Computed values

Q: What does revTPSS give for Heusler Ni₂TiGa?
A: The volume of the unit cell is 196.2 Å³ and the number of atoms in the cell is 16.

Task: estimate the SevenNet-0 (machine-learned potential) result for La₃AsS₂ in Immm.
Answer: volume of the unit cell 319.9 Å³ and number of atoms in the cell 12

Q: What does PET-OMat-S (machine-learned potential) give for Fe2Co in Fd-3m?
A: The volume of the unit cell is 276.7 Å³ and the number of formula units Z is 8.

Task: estimate the MACE-MPA-0 (machine-learned potential) result for titanium molybdenum carbide (Ti₃MoC₄) in R3̄m.
Answer: volume of the unit cell (hexagonal axes) 244.7 Å³ and number of formula units Z 3

Q: What does r2SCAN give for CsPbO(CO₃) in Cm?
A: The volume of the unit cell is 525.3 Å³ and the number of atoms in the cell is 28.

Task: estimate the PET-OMat-S (machine-learned potential) result for GaAl₃P₃As in Pm.
Answer: volume of the unit cell 172.1 Å³ and number of formula units Z 1

Task: estimate the BEEF-vdW result for InAu₂ZnGa intermetallic in P3m1.
Answer: volume of the unit cell 110.3 Å³ and number of atoms in the cell 5

Task: estimate the SevenNet-l3i5 (machine-learned potential) result for NiPd intermetallic in P3̄m1.
Answer: volume of the unit cell 54.40 Å³ and number of formula units Z 2

Q: What does MACE-MPA-0 (machine-learned potential) give for Ni₅Co₂Cu₄ intermetallic in Cm?
A: The volume of the unit cell (Z = 2) is 249.4 Å³ and the volume per atom is 11.33 Å³.

Task: estimate the SCAN result for rock-salt TbN.
Answer: volume of the unit cell 118.1 Å³, number of formula units Z 4 and volume per atom 14.76 Å³

Q: What does PBEsol give for Mg₄ZnIn₅ intermetallic in P4/mmm?
A: The volume of the unit cell (10 atoms) is 218.7 Å³ and the volume per atom is 21.87 Å³.

Task: estimate the BEEF-vdW result for Ti₃Co₂Ga₃ intermetallic in P6̄2m.
Answer: volume of the unit cell 116.5 Å³ and number of atoms in the cell 8